{"compound": "orthorhombic Sr4AlTaO8", "space_group": "Cmmm", "system": "at a temperature of 300 K", "method": "DFT (r2SCAN)", "lattice thermal conductivity along the a axis within a single 100 nm grain [W m⁻¹ K⁻¹]": 4.7, "lattice contribution to the thermal conductivity along b within one grain of size 100 nm [W m⁻¹ K⁻¹]": 3.5, "c-axis κ_ph within one 100 nm crystallite [W m⁻¹ K⁻¹]": 4.6}